{"formula": "Ag2SnBi", "sg": "No. 123", "xc": "DFT-r2SCAN", "6s orbital population per Bi atom (occupied states)": 1.9, "normalized first moment of the occupied Bi 6s projected density of states about E_F [eV]": -11.07, "6p orbital population per Bi atom (occupied states)": 3.4, "normalized first moment of the occupied Bi 6p projected density of states about E_F [eV]": -3.17}
{"formula": "CsNdTe2", "sg": "No. 166", "case": "temp. 300 K", "xc": "r2SCAN+rVV10", "a-axis κ_ph within one 100 nm crystallite [W/mK]": 1.7, "b-axis κ_ph within one 100 nm crystallite [W/mK]": 1.7, "phonon thermal conductivity in the c direction inside one 100 nm grain [W/mK]": 1.3}
{"formula": "Sc9Mg3O2", "sg": "No. 164", "xc": "DFT-r2SCAN", "compression modulus [GPa]": 73}
{"formula": "FeCo2Ni", "sg": "I-4m2", "case": "+1.6% biaxial strain in the (001) plane", "xc": "DFT (LDA)", "cell volume per atom [Å^3/atom]": 10.3}
{"formula": "GeSi8C9", "sg": "No. 119", "xc": "DFT-HSE06", "magnetic moment [μ_B/atom]": 0.00}
{"formula": "pseudolyonsite (copper(II) orthovanadate)", "xc": "Boltzmann equation in r2SCAN+U", "remark": "without scattering by spins", "lattice thermal conductivity anisotropy κ_max/κ_min at 300 K (r2SCAN+U)": 3, "lowest directional κ_L at 300 K (r²SCAN+U) [W/mK]": 2.49, "directionally averaged κ_L at 300 K (BTE, r2SCAN+U) [W/mK]": 5.77}
{"formula": "PuOsH5", "sg": "No. 63", "xc": "DFT-r2SCAN", "energy above the convex hull [meV atom⁻¹]": 0.0, "cohesive energy of the solid [eV/atom]": 3.68, "density [g cm⁻³]": 11.37, "SOC-corrected formation energy [eV/atom]": -0.349}
{"formula": "Nb2AlC MAX phase", "xc": "DFT-r2SCAN", "mean net atomic charge of Nb from Bader analysis [e]": 1.06, "mean net atomic charge of Al from Bader analysis [e]": -0.28, "mean net atomic charge of C from Bader analysis [e]": -1.84}
{"formula": "HgBeS2", "sg": "Cm", "xc": "DFT-r2SCAN", "remark": "signs depend on the cell's orientation", "piezoelectric modulus d11 [pC/N]": 4.3, "piezoelectric modulus d12 [pC/N]": -0.9, "piezoelectric modulus d13 [pC/N]": -2.1, "piezoelectric modulus d15 [pC/N]": 5.8, "piezoelectric modulus d24 [pC/N]": -3.2, "piezoelectric modulus d26 [pC/N]": -6.9}
{"formula": "MgVO2", "sg": "R-3m", "case": "at 600 K", "xc": "r2SCAN+U", "κ_ph ∥ a [W/mK]": 12, "lattice thermal conductivity along the b axis [W/mK]": 12, "LTC along the c-axis [W/mK]": 14}
{"formula": "HgCd2O2Cl2", "sg": "No. 12", "xc": "DFT-HSE06", "calculated minimum vertical gap between the valence and conduction bands [eV]": 2.97, "calculated E_g^SOC [eV]": 2.84, "calculated direct band gap with SOC [eV]": 2.98}
{"formula": "EuMg2Sb2", "sg": "No. 164", "xc": "r2SCAN+rVV10", "m_e* (∥ ab) [m₀]": 0.20, "electron effective mass along c [m₀]": 10}
{"formula": "SbAlCl6", "sg": "No. 12", "case": "under biaxial strain of -0.5% in the (010) plane", "xc": "PBEsol+D3", "calculated energy band gap [eV]": 3.45}
{"formula": "MnPd4", "sg": "No. 87", "xc": "DFT-r2SCAN", "Mn c-axis RMS displacement at 298 K [angstrom]": 0.084, "rms thermal displacement of Mn atoms normal to the c axis at 298 K [angstrom]": 0.083, "Pd c-axis RMS displacement at 298 K [angstrom]": 0.076, "rms thermal displacement of Pd atoms normal to the c axis at 298 K [angstrom]": 0.076}
{"formula": "Cs2Pt3USe6", "sg": "No. 69", "xc": "r2SCAN+rVV10", "elastic tensor component C11 [GPa]": 64.5, "elastic tensor component C12 [GPa]": 14.9, "elastic tensor component C13 [GPa]": 31.3, "elastic tensor component C22 [GPa]": 29.6, "elastic tensor component C23 [GPa]": 16.2, "elastic tensor component C33 [GPa]": 64.7}
{"formula": "BeZn4S4Te", "sg": "R3m", "case": "-3.6% uniaxial strain along [11-20], other dimensions held", "xc": "PET-MAD-S 1.6 (machine-learned potential)", "lowest zone-center optical phonon frequency (negative if imaginary) [cm-1]": 36.17}
{"formula": "La3Pd3Pt", "sg": "Imm2", "xc": "DFT-r2SCAN", "elastic tensor component C44 [GPa]": 13.6, "elastic tensor component C55 [GPa]": 14.5, "elastic tensor component C66 [GPa]": 26.6}
{"formula": "Ni2GaAl", "sg": "No. 225", "xc": "DFT-r2SCAN", "shear elastic modulus [GPa]": 67, "Young's modulus [GPa]": 178}
{"formula": "LaMg2PN4", "sg": "I-42m", "xc": "an estimate of Ce³⁺'s light (r2SCAN+U ΔSCF and a learned potential's force constants)", "Ce(III) luminescence Stokes shift (est.) [eV]": 0.20, "estimated PL linewidth of each Ce(III) doublet component at T = 300 K [meV]": 186}
{"formula": "Nb2CoGe", "sg": "No. 11", "xc": "DFT-r2SCAN", "4d orbital population per Nb atom (occupied states)": 4.3, "normalized first moment of the occupied Nb 4d projected density of states about E_F [eV]": -2.37, "3d orbital population per Co atom (occupied states)": 7.7, "normalized first moment of the occupied Co 3d projected density of states about E_F [eV]": -2.55, "4s orbital population per Ge atom (occupied states)": 1.3, "normalized first moment of the occupied Ge 4s projected density of states about E_F [eV]": -9.59}
{"formula": "VInSbF6", "sg": "P3", "xc": "PBEsol+SOC", "largest local magnetic moment (spin contribution) [μB]": 2.604, "maximum on-site orbital magnetic moment (absolute value) [μB]": 0.054}
{"formula": "trigonal HfS2 (0001)/rhombohedral Al2O3 (0001)", "xc": "r2SCAN+rVV10 with HSE06 band edges", "valence-band edge of HfS2 above that of Al2O3 [eV]": 0.520, "conduction-band edge of HfS2 above that of Al2O3 [eV]": -5.83}
{"formula": "Ta2VF12", "sg": "P-1", "xc": "r2SCAN+U+rVV10", "phonon cut-off frequency ν_max [cm-1]": 736, "highest longitudinal-optic mode frequency at the Brillouin zone centre [cm-1]": 731, "phonon band center [cm-1]": 302, "Debye temp. (from avg. phonon frequency) [K]": 579, "largest gap in the vibrational density of states (VDOS) [cm-1]": 125, "phonon zero-point energy E_ZP [meV atom⁻¹]": 56.1}
{"formula": "Ag11Cd6HfSn5MoTe12Se12", "sg": "P1", "xc": "r2SCAN+rVV10", "E_form [eV/atom]": -0.29}
{"formula": "Mn2Co2Ni2InGa", "sg": "No. 115", "xc": "DFT-r2SCAN", "3d orbital population per Mn atom (occupied states)": 5.7, "normalized first moment of the occupied Mn 3d projected density of states about E_F [eV]": -2.48, "3d orbital population per Co atom (occupied states)": 7.9, "normalized first moment of the occupied Co 3d projected density of states about E_F [eV]": -1.89, "3d orbital population per Ni atom (occupied states)": 8.9, "normalized first moment of the occupied Ni 3d projected density of states about E_F [eV]": -2.11}
{"formula": "molybdenum hexafluoride (MoF6)", "sg": "No. 162", "case": "P = 2 GPa", "xc": "HSE06+BSE", "binding energy of the first direct exciton [eV]": 3.831, "lowest bright exciton energy [eV]": 3.476}
{"formula": "C12H16ClN3O2S", "sg": "No. 2", "xc": "r2SCAN+rVV10", "m_e* [m₀]": 3.50}
{"formula": "paramontroseite vanadium dioxide", "case": "under biaxial strain of +2.4% in the (010) plane, other dimensions fixed", "xc": "r2SCAN+rVV10", "calculated energy band gap [eV]": 0.00, "lab value": "unstrained VO2 (phase not stated): optical gap = 0.6 eV (threshold of d-d transitions, semiconducting phase, optical absorption)"}
{"formula": "Nb10Pb7", "sg": "No. 162", "xc": "r2SCAN+SOC", "cell volume per atom [Å^3/atom]": 21.1}
{"formula": "CoRuP2", "sg": "P21/m", "case": "+0.5% uniaxial strain along [010]", "xc": "DFT-r2SCAN", "lattice parameter a [angstrom]": 5.189, "unit cell dimension b [angstrom]": 3.348, "c [angstrom]": 5.786, "density [g cm⁻³]": 7.334, "mean nearest-neighbour (NN) spacing [angstrom]": 2.260, "shortest center-to-vertex distance in the Co coordination polyhedron [angstrom]": 2.226}
{"formula": "RbSrSb", "sg": "No. 62", "xc": "r2SCAN+rVV10", "electron effective mass for density of states calculations [m₀]": 0.22, "effective conduction band density of states (300 K) [cm^-3]": 2.7e+18, "ΔE to next CB [eV]": 0.26, "m_h* [m₀]": 4.2, "effective hole mass for density of states calculations [m₀]": 6.1, "N_v at 300 K [cm^-3]": 3.8e+20}
{"formula": "RhCo5Ni4", "sg": "No. 1", "case": "Cu replacing Ni (Cu_Ni) (site 2 of 4), 1 in every 12 substituted", "xc": "PET-OMat-S (machine-learned potential)", "substitutional energy [eV]": 0.33}